DFT results

| Compound | Space group | Theory | Result | experiment |
|---|---|---|---|---|
| C$_3$H$_7$ClFN | P2$_1$/c, monoclinic | r²SCAN+rVV10 | E above hull 226 meV atom⁻¹; cohesive energy E$_c$ 3.98 eV atom⁻¹; crystal density 1.61 g/cm³ | - |
| Ba$_2$Cu$_2$PaSe$_5$ | C2/m, monoclinic | r²SCAN+rVV10 | E above hull 0.0 meV atom⁻¹; cohesive energy E$_c$ 4.89 eV atom⁻¹; crystal density 6.57 g/cm³; formation energy with SOC -1.576 eV atom⁻¹ | - |
| CsGaAl2I8 | R-3 | r²SCAN+rVV10 | E above hull 5 meV atom⁻¹; cohesive energy E$_c$ 2.80 eV atom⁻¹; crystal density 4.23 g/cm³; formation energy with SOC -0.877 eV atom⁻¹ | - |
| (NO$_2$)OsF$_6$ | Cmmm, orthorhombic | r²SCAN+rVV10 | E above hull 0.0 meV atom⁻¹; cohesive energy E$_c$ 3.93 eV atom⁻¹; crystal density 4.61 g/cm³; formation energy with SOC -1.487 eV atom⁻¹ | - |
| ordered Cd$_{0.875}$Zn$_{0.125}$Te | F$\bar{4}$3m, cubic | r²SCAN+rVV10 | E above hull 7 meV atom⁻¹; cohesive energy E$_c$ 2.45 eV atom⁻¹; crystal density 5.76 g/cm³; formation energy with SOC -0.504 eV atom⁻¹ | - |
| delta-calcium tellurite | - | r²SCAN+rVV10 | E above hull 48 meV atom⁻¹; cohesive energy E$_c$ 4.79 eV atom⁻¹; crystal density 4.26 g/cm³; formation energy with SOC -2.125 eV atom⁻¹ | CaTeO3 (phase not stated): formation enthalpy = -1123 kJ/mol, or -2.328 eV/atom |
| LiTl$_3$Pa$_2$Te$_6$ | C2/m, monoclinic | r²SCAN+rVV10 | E above hull 5 meV atom⁻¹; cohesive energy E$_c$ 3.94 eV atom⁻¹; crystal density 7.41 g/cm³; formation energy with SOC -0.787 eV atom⁻¹ | - |
| WSb2O6 | P-1 | r2SCAN | E above hull 0.0 meV atom⁻¹; cohesive energy E$_c$ 5.18 eV atom⁻¹; crystal density 6.77 g/cm³; formation energy with SOC -1.817 eV atom⁻¹ | WSb2O6 (tungstibite, P21212): density = 6.9 g/cm³ (single crystal) |
| RbNaHfS$_3$ | C2/c, monoclinic | r²SCAN+rVV10 | E above hull 36 meV atom⁻¹; cohesive energy E$_c$ 4.67 eV atom⁻¹; crystal density 4.00 g/cm³; formation energy with SOC -1.693 eV atom⁻¹ | - |
| K$_2$Y$_4$Cu$_4$Se$_9$ | C2/m, monoclinic | r2SCAN | E above hull 6 meV atom⁻¹; cohesive energy E$_c$ 4.48 eV atom⁻¹; crystal density 5.11 g/cm³ | - |
| C4H6F4O2 | P21/c | r²SCAN+rVV10 | E above hull 243 meV atom⁻¹; cohesive energy E$_c$ 4.33 eV atom⁻¹; crystal density 2.00 g/cm³ | - |
| TiNiRhAl | F$\bar{4}$3m, cubic | r2SCAN | E above hull 33 meV atom⁻¹; cohesive energy E$_c$ 5.42 eV atom⁻¹; crystal density 7.34 g/cm³ | - |